- YPtP (P-6m2): r2SCAN specific heat (300 K) 0.227 kJ/(kg K), molar electronic heat capacity Ce 0.6 J/(mol K)
- Hf6Pt7Al16 (Fm-3m): r2SCAN specific heat (300 K) 0.232 kJ/(kg K), molar electronic heat capacity Ce 6 J/(mol K)
- Fe3Co4Al (P4/mmm): r2SCAN specific heat (300 K) 0.420 kJ/(kg K), molar electronic heat capacity Ce 0.8 J/(mol K)
- MgPtSi (Pnma): r2SCAN specific heat (300 K) 0.285 kJ/(kg K), molar electronic heat capacity Ce 0.6 J/(mol K)
- 3R-CaSi2 (R-3m): r2SCAN specific heat (300 K) 0.693 kJ/(kg K), molar electronic heat capacity Ce 0.3 J/(mol K)
- Mn3B4 (Immm): r2SCAN specific heat (300 K) 0.585 kJ/(kg K), molar electronic heat capacity Ce 1.4 J/(mol K)
- Mn2Ge (P63/mmc): r2SCAN specific heat (300 K) 0.402 kJ/(kg K), molar electronic heat capacity Ce 0.9 J/(mol K)
- Ca4IrO6 (R-3c): r2SCAN specific heat (300 K) 0.521 kJ/(kg K), molar electronic heat capacity Ce 2 J/(mol K)
- CrB-type NbB (Cmcm): r2SCAN specific heat (300 K) 0.359 kJ/(kg K), molar electronic heat capacity Ce 0.4 J/(mol K)
- awaruite (FeNi3): r2SCAN specific heat (300 K) 0.407 kJ/(kg K), molar electronic heat capacity Ce 1.6 J/(mol K)
- CoNb3S6 (P6322): r2SCAN specific heat (300 K) 0.418 kJ/(kg K), molar electronic heat capacity Ce 2 J/(mol K)
- WC-type NbN (P-6m2): r2SCAN specific heat (300 K) 0.346 kJ/(kg K), molar electronic heat capacity Ce 0.2 J/(mol K)